Computed values

Task: estimate the DFT-HSE06 result for orthorhombic LiRhF$_4$ (space group Cmmm) (uniaxial [010] strain of +2.4%, laterally clamped).
Answer: min. optical phonon freq. at Γ (imag. as negative) 71.23 cm-1

Experimentally, NaMnCl3 (R-3) has a density of 2.62 g/cm³ (ilmenite type, 293 K, immersion in toluene).
Q: What does r2SCAN+U give for rhombohedral sodium manganese trichloride (space group R$\bar{3}$)?
A: The E$_{hull}$ is 5 meV atom⁻¹ and the crystal density is 2.61 g cm⁻³.

Q: What does DFT-r2SCAN give for hexagonal TaIn$_2$ (space group P6$_2$22) (fixed TaSn$_2$ cell)?
A: The nearest-neighbor distance averaged over all atoms is 2.900 angstrom and the average of the 10 shortest interatomic distances from the In site is 3.030 angstrom.

Q: What does r2SCAN with HSE06 band edges give for C$_{\mathrm{N}}$ in tetragonal Hf$_2$ON$_2$ (space group I4/mmm)?
A: The no-phonon line energy for electron trapping by the defect in charge state 0 is 1.96 eV, the lattice relaxation energy for electron capture by the 0 charge state is 0.51 eV, the average phonon energy ⟨ħω⟩ for electron trapping at a defect of charge 0 is 61 meV, the Huang–Rhys factor (lower bound) for electron capture in the 0 charge state is 8.4 and the peak emission energy E$_{em}$ for electron capture at charge 0 (if radiative) is 1.45 eV.